CsPb2TiCl8 [P-1] by r2SCAN+U+rVV10 shifted to the HSE06 gap → calculated excess of the optical onset over the energy gap 1.51 eV, direct absorption edge (α = 10 μm⁻¹) 4.89 eV, direct optical absorption coefficient α at λ = 589 nm 0.00 per μm, ideal solar cell efficiency η (thickness L = 0.5 μm, direct absorption) 0.3 %
MgSr2GeN [P2_1/m] by HSE12s → calculated band-gap energy 0.00 eV
o-MAX AlMo2TiC2 by GGA-PBEsol → mean atomic volume 11.9 A^3/atom
BiLaBa2O6 [Pn-3] by r2SCAN meta-GGA → mean atomic volume 17.1 A^3/atom
Ga4Sb3As [I-42m] by r2SCAN+SOC (remark: The undoped crystal's own electrons and holes change the coefficient by 10 μV/K or more up to 10¹⁸ per cm³ at 600 K and up to 10¹⁹ at 900 K, and the second set's often at heavier doping and lower temperature too. Those values, of which some even have their sign reversed, hang on the gap, and on giving electrons and holes the same relaxation time. r2SCAN usually makes a gap too narrow. HSE06 gives these bands a gap of 0.73 eV) → intrinsic carrier concentration at 300 K 2.3e+15 cm^-3, intrinsic carrier concentration at 600 K 3.2e+17 cm^-3, intrinsic carrier concentration at 900 K 2.4e+18 cm^-3
Al7Zn2 [P-31m] by r2SCAN meta-GGA → average Zn Bader charge -0.46 e, average Al Bader charge 0.13 e
CuZr2As [Amm2] by r2SCAN meta-GGA → plasma energy 3.82 eV, r.m.s. Fermi speed 4.29 ×10⁵ m/s, figure of merit ρ_0λ 14.5 ×10⁻¹⁶ Ω m², min. plasma freq. 3.13 eV, highest plasma frequency ω_p in any direction 4.75 eV, product of bulk resistivity and mean free path (ρ_0λ) along the optimal axis 9.07 ×10⁻¹⁶ Ω m²
CuSO4 [P21/m] by r2SCAN+rVV10 → elastic shear modulus 18.8 GPa, modulus of elasticity 46.0 GPa, Poisson's coefficient ν 0.23, calculated density 3.61 g/cm3, bulk modulus under hydrostatic loading 25.5 GPa, universal anisotropy index (5G_V/G_R + K_V/K_R − 6) 1.3; vs experiment: CuSO4 (chalcocyanite, Pnma): density 3.89 g/cm³ (calculated from the cell, X-ray cell)
Sb3AsSe6 [P2_1/m], V_Sb defect, crystallographic site 2e at (0.43, 0.25, 0.86), synthesis conditions most favoring the defect by r2SCAN+rVV10 with HSE06 band edges → formation energy at the VBM for charge state +1 0.57 eV, formation energy at the VBM for charge state 0 0.43 eV, formation energy at the VBM for charge state -1 0.43 eV, formation energy at the VBM for charge state -2 0.45 eV, formation energy at the VBM for charge state -3 0.47 eV
Al2GaNP2 [Imm2], at 3 gigapascals by r2SCAN meta-GGA → largest Al–ligand distance in the first coordination shell 1.872 Å, relative volume change -2.551 %
MnSn3P4O16 [Pm] by r2SCAN+U → b-axis hole mass m_h,b 0.74 m0, hole band mass in a direction inclined at 2° to [100] 4.8 m0
BaGdCuTe3 [Cmcm] by r2SCAN+rVV10 → V_zz at the Ba nucleus -2.53 ×10²¹ V/m², η of the EFG at Ba 0.69, unsigned quadrupole coupling constant (QCC) of Ba 14.5 MHz, highest-frequency Ba NQR line 7.78 MHz, V_zz at the Gd nucleus -1.77 ×10²¹ V/m², η of the EFG at Gd 0.40
a-Ge27S20Sb13Se40 by r2SCAN with HSE06's shift (remark: a learned potential made the glass) → refractive index n at λ = 1550 nm 2.744
CuMnZrS4 [Imma], at 300 K by r2SCAN meta-GGA (remark: metallic, and in good metals electrons carry most of the heat; the lattice part leaves out scattering by electrons, so may be too high) → lattice contribution to the thermal conductivity 3.0 W m-1 K-1, isotopically pure lattice thermal conductivity 3.0 W m-1 K-1, κ_L at 100 nm grain size 1.9 W m-1 K-1, lattice thermal diffusivity 1.5 mm²/s, C_V 1.98 MJ/(m³ K), heat-capacity-weighted relative anharmonic linewidth (% of phonon frequency) 4.3
Ni2La2Te [P-6m2] by r2SCAN+rVV10 → stiffness matrix element C11 99.1 GPa, stiffness matrix element C12 61.6 GPa, stiffness matrix element C13 53.7 GPa, stiffness matrix element C33 128 GPa, stiffness matrix element C44 10.4 GPa
Sr2CoPdN [P4/mmm] by r2SCAN meta-GGA (remark: metallic, and in good metals electrons carry most of the heat) → K/G 1.94, longitudinal sound velocity 4.55 km s⁻¹, shear-wave speed c_s 2.52 km s⁻¹, Debye sound velocity v_D 2.80 km s⁻¹, Θ_D 305 K, minimum lattice thermal conductivity 0.71 W m-1 K-1
ScZrP2 [R-3m] by LAK → average DOS within approximately ±0.2 eV of the Fermi level 0.366 states/eV per atom, average Fermi velocity 6.526 10⁵ m/s
NbTaPbO6 [P-31c] by r2SCAN meta-GGA → energy above the ground-state hull 31 meV atom⁻¹, cohesive energy (E_coh) 6.46 eV per atom, calculated density 7.34 g/cm3, formation energy E_f calculated with spin–orbit coupling (SOC) -2.615 eV per atom
Y2La2S3 [C2/m] by r2SCAN+rVV10 → interband imaginary permittivity ε″ at 0.5 eV 49, interband imaginary permittivity ε″ at 0.75 eV 40, interband imaginary permittivity ε″ at 1 eV 26, interband imaginary permittivity ε″ at 1.25 eV 23, interband imaginary permittivity ε″ at 1.5 eV 16, interband imaginary permittivity ε″ at 2 eV 7.2
C10H10Na2O8S2 [P2_1/c] by r2SCAN+rVV10 → K/G 1.32, longitudinal sound velocity 3.65 km s⁻¹, shear-wave speed c_s 2.24 km s⁻¹, Debye sound velocity v_D 2.47 km s⁻¹, Θ_D 339 K, minimum lattice thermal conductivity 0.96 W m-1 K-1
NiCa [Cmcm] by r2SCAN meta-GGA → V_zz at the Ca nucleus -1.77 ×10²¹ V/m², η of the EFG at Ca 0.76, unsigned quadrupole coupling constant (QCC) of Ca 1.74 MHz, highest-frequency Ca NQR line 0.350 MHz, V_zz at the Ni nucleus 2.79 ×10²¹ V/m², η of the EFG at Ni 0.04
PrScO3(101)/RbH(100) by r2SCAN+rVV10 → work of separation (WoS) 1.30 J/m^2, minimum atom–atom distance between film and substrate 2.10 Å, interfacial dipole 1.00 eV
GaZn2SbO6 [R3] by r2SCAN shifted to the HSE06 gap → direct absorption edge (α = 1 μm⁻¹) 4.04 eV, calculated excess of the optical onset over the energy gap 0.61 eV, direct absorption edge (α = 10 μm⁻¹) 4.73 eV, direct optical absorption coefficient α at λ = 589 nm 0.00 per μm, ideal solar cell efficiency η (thickness L = 0.5 μm, direct absorption) 0.3 %
Ca2ZnGe2O7 [P-421m] by r2SCAN meta-GGA → largest purely electronic Pockels coefficient r_el 0.12 pm/V
NbxMn1−xNiP (x = 0.75) [Pnma], configurationally random alloy by r2SCAN meta-GGA → heat of formation -0.83 eV per atom
In2Pt3Sr [P6/mmm] by r2SCAN meta-GGA → Fermi-level DOS projected onto Sr 4d orbitals (per eV per Sr atom) 0.17, Fermi-level DOS projected onto Pt 5d orbitals (per eV per Pt atom) 0.17, Fermi-level DOS projected onto In 5s orbitals (per eV per In atom) 0.052, Fermi-level DOS projected onto In 5p orbitals (per eV per In atom) 0.29
NiBaGe3 [Cmcm] by r2SCAN meta-GGA → plasma energy 4.20 eV, r.m.s. Fermi speed 5.56 ×10⁵ m/s, figure of merit ρ_0λ 17.8 ×10⁻¹⁶ Ω m², min. plasma freq. 3.25 eV, highest plasma frequency ω_p in any direction 4.70 eV, product of bulk resistivity and mean free path (ρ_0λ) along the optimal axis 15.0 ×10⁻¹⁶ Ω m²
Ir5Mo3 [Amm2], 193Ir Mössbauer spectrum by r2SCAN meta-GGA → mean IS (vs. metallic Ir) 0.75 mm/s
Zr7Te [Fm-3m] by MACE-MPA-0 (machine-learned potential) (remark: without LO-TO splitting) → top zone-centre optical mode 133 1/cm
Mn2WGa [Fm-3m] by r2SCAN meta-GGA → unscreened free-carrier plasma energy ħω_p 3.57 eV, lowest volume plasmon energy E_p 19.74 eV, solar energy absorption of an opaque layer 50 %, daylight transmittance of a 10 nm film 24 %, avg. Im ε_inter for λ from 800 to 2500 nm 22
C5H16N2O11S2U [P-1] by r2SCAN+rVV10 → stiffness matrix element C24 -2.9 GPa, stiffness matrix element C25 -5.7 GPa, stiffness matrix element C26 -1.4 GPa, stiffness matrix element C34 -14.3 GPa, stiffness matrix element C35 -5.6 GPa, stiffness matrix element C36 1.1 GPa
BaCaC2O6 [P2_1/m], holes by HSE06+SOC → S at carrier concentration 1e+18 cm⁻³ and T = 600 K 723 μV/K, S at carrier concentration 1e+19 cm⁻³ and T = 600 K 524 μV/K, S at carrier concentration 1e+20 cm⁻³ and T = 600 K 327 μV/K, S at carrier concentration 1e+21 cm⁻³ and T = 600 K 142 μV/K